V2Fe in Fmmm by PET-OMat-S (machine-learned potential) -> volume of the unit cell (12 atoms) 148.4 Å³
Ti4RhCu in Cmmm by HSE06 -> volume of the unit cell (12 atoms) 181.9 Å³
Ta2WMoN4 in P3m1 by PET-OMAD-S (machine-learned potential) -> volume of the unit cell 82.08 Å³, number of atoms in the cell 8
Dy2Mn3Si5 in P4/mnc by r2SCAN -> volume of the unit cell (Z = 4) 618.0 Å³, volume per atom 15.45 Å³
KLi4Br5 in Cc by r2SCAN -> volume of the unit cell (40 atoms) 1134 Å³
Ba5Sr2O5(O2)2 in I4/mmm by r2SCAN -> volume of the unit cell 596.5 Å³, number of atoms in the cell 32, volume per atom 18.64 Å³
CaMg2BN3 in I4/mmm by PBEsol -> volume of the unit cell 337.0 Å³, number of atoms in the cell 28
MoWO5 in Amm2 by r2SCAN -> volume of the unit cell 183.5 Å³, number of formula units Z 2
Zr2Cu4SiGe3 in Amm2 by r²SCAN+SOC -> volume of the unit cell 302.2 Å³, number of atoms in the cell 20, volume per atom 15.11 Å³
Ag2CuSn in P21/m by PET-MAD-S 1.6 (machine-learned potential) -> volume of the unit cell 138.5 Å³, number of atoms in the cell 8
PtAlO2 in R-3m by r2SCAN -> volume of the unit cell (hexagonal axes) 124.9 Å³, number of formula units Z 3
Ir3Pb4 in R-3m by PBEsol -> volume of the unit cell (hexagonal axes, Z = 3) 465.6 Å³